Meep, on r²SCAN with the gap of HSE06 run on Gd₂SiO₅ in P2₁/c, no. 14 finished: wire-grid extinction ratio at 193 nm = 0.3 dB, wire-grid transmittance at 193 nm = 95 %
Meep, on r²SCAN+rVV10 run on NaRhBi in Pnma, no. 62 finished: wire-grid extinction ratio at 193 nm = 16.7 dB, wire-grid transmittance at 193 nm = 26 %
Meep, on r²SCAN+rVV10 with the gap of HSE06 run on Sb₂O₂ClF in P1̄, no. 2 finished: wire-grid extinction ratio at 193 nm = 45.5 dB, wire-grid transmittance at 193 nm = 27 %
Meep, on r²SCAN run on Ho₁₀Pb₄C₃ in I4/mmm, no. 139 finished: wire-grid extinction ratio at 193 nm = 10.7 dB, wire-grid transmittance at 193 nm = 26 %